First-principles data

formula  symmetry  system  theory  result
Ti3Se  Cmcm  -  PBEsol+DMFT  coefficient of the T-linear term in the electronic heat capacity 8.796 mJ/(mol K²)
Ba3IrIn  P21/c  -  DFT-r2SCAN  distance to the convex hull 56 meV per atom; atomization energy per atom 3.46 eV/atom; DOS at E_F 0.81 per eV per atom; band value of the electronic specific heat coefficient 9.55 mJ/(mol K²); calculated density 6.06 g/cm^3; SOC-corrected formation energy -0.328 eV/atom
La2NiIr3Ge4  P-4m2  -  DFT-r2SCAN  distance to the convex hull 52 meV per atom; atomization energy per atom 5.73 eV/atom; DOS at E_F 0.52 per eV per atom; band value of the electronic specific heat coefficient 12.4 mJ/(mol K²); calculated density 10.79 g/cm^3; SOC-corrected formation energy -0.789 eV/atom
Ti4ZnCoN2  Amm2  -  PBEsol+DMFT  coefficient of the T-linear term in the electronic heat capacity 16.288 mJ/(mol K²)
Fe5Te8  C2/m  in the V5Te8 lattice  PBEsol+DMFT  coefficient of the T-linear term in the electronic heat capacity 123.57 mJ/(mol K²)
Mn2TaSe6  C2/m  -  r²SCAN+rVV10  distance to the convex hull 25 meV per atom; atomization energy per atom 4.25 eV/atom; DOS at E_F 0.35 per eV per atom; band value of the electronic specific heat coefficient 7.47 mJ/(mol K²); calculated density 6.44 g/cm^3; SOC-corrected formation energy -0.748 eV/atom
Hf3Ti2N5  I4/mmm  (001) surface, 11.0 Å film  PBEsol+DMFT  coefficient of the T-linear term in the electronic heat capacity 12.13 mJ/(mol K²)
TiP-type ZrAs  -  -  DFT-r2SCAN  distance to the convex hull 0.0 meV per atom; atomization energy per atom 5.61 eV/atom; DOS at E_F 0.34 per eV per atom; band value of the electronic specific heat coefficient 1.60 mJ/(mol K²); calculated density 6.73 g/cm^3
Ni3Zn22  C2/m  -  r²SCAN+DMFT at 600 K with a fixed double counting  magnetic-ion contribution to the states at the poorer edge of the DMFT gap (0 if there is no gap or a wide band sets it) 0.00 %; electronic heat capacity coefficient by DMFT 12.07 mJ/(mol K²)
La2NiSnO6  P21/c  -  r²SCAN, quasi-harmonic to first order, at constant pressure, with the electrons' part, if any  r2SCAN-calculated heat capacity Cp at 300 K 207 J/(mol K)
Pd2HfTe3  P21/m  -  r²SCAN+rVV10  distance to the convex hull 63 meV per atom; atomization energy per atom 4.47 eV/atom; DOS at E_F 0.63 per eV per atom; band value of the electronic specific heat coefficient 8.82 mJ/(mol K²); calculated density 8.41 g/cm^3; SOC-corrected formation energy -0.621 eV/atom
ScZrRhPd  F-43m  -  DFT-r2SCAN  distance to the convex hull 58 meV per atom; atomization energy per atom 5.65 eV/atom; DOS at E_F 0.77 per eV per atom; band value of the electronic specific heat coefficient 7.28 mJ/(mol K²); calculated density 8.09 g/cm^3